[r²SCAN] La6AgSi2 [Immm, no. 71]: total magnetic moment = 0.48 μB/formula unit
[r²SCAN] orthorhombic MoB: total magnetic moment = 0.00 μB/formula unit
[r2SCAN0] Ba7Ca16CdBr48 [Cm]: total magnetic moment = 0.00 μB/formula unit
[r²SCAN] FeNiRh2Zn2 [P-3m1]: total magnetic moment = 4.45 μB/formula unit
[r2SCAN+U] Cs2Mg3VF12 [C2/m, no. 12]: total magnetic moment = 1.00 μB/formula unit
[LDA] NdVO3 [Pm-3m, no. 221] (remark: another spin order may be lower): total magnetic moment = 3.52 μB/formula unit
[r²SCAN] corundum-type Mn2O3: total magnetic moment = 8.0 μB/formula unit
[WC] Ce2BiO2 [I4/mmm] (remark: other calculations of this phase find no net moment): total magnetic moment = 1.03 μB/formula unit
[revTPSS] PdCrO2 delafossite (remark: in its own antiferromagnetic order): total magnetic moment = 0.00 μB/formula unit
[r²SCAN] Zr3SnO7 [P21/m]: total magnetic moment = 0.00 μB/formula unit
[r²SCAN] V7Ni6 [R-3m, no. 166]: total magnetic moment = 0.00 μB/formula unit
[r²SCAN] T′-Pr2CuO4 [I4/mmm, no. 139] (remark: other calculations of this phase find no net moment): total magnetic moment = 3.50 μB/formula unit
[r2SCANh] ScAl7P8 [P-4m2]: total magnetic moment = 0.00 μB/formula unit
[SCAN] InAl3O6 [R3, no. 146]: total magnetic moment = 0.00 μB/formula unit
[HSE06] NaLaTiO4 [Cmc21]: total magnetic moment = 0.00 μB/formula unit
[HSEsol] CrGaS2Br2 [Pmm2, no. 25] (remark: another spin order may be lower): total magnetic moment = 3.0 μB/formula unit
[PBEsol] V4Mo2C5 [C2/m, no. 12]: total magnetic moment = 0.00 μB/formula unit
[r²SCAN] Mn3Al2Si [Cmmm] (remark: another spin order may be lower): total magnetic moment = 7.49 μB/formula unit
[r²SCAN] CsIn9As8Te2 [I-4m2, no. 119]: total magnetic moment = 0.00 μB/formula unit
[r2SCAN+rVV10] CuCoIn2Se5 [I-42d, no. 122]: total magnetic moment = 0.05 μB/formula unit
[PBEsol] PdPtNi6 [Pmm2, no. 25] (remark: another spin order may be lower): total magnetic moment = 4.71 μB/formula unit
[r2SCAN+U+rVV10] TiBrCl2 [Amm2]: total magnetic moment = 0.00 μB/formula unit
[r²SCAN] Ca7SnNb8F48 [P1, no. 1] (remark: the magnetic order is undecided): total magnetic moment = 8.00 μB/formula unit
[r²SCAN] AgNbS3 [P3_1, no. 144]: total magnetic moment = 0.00 μB/formula unit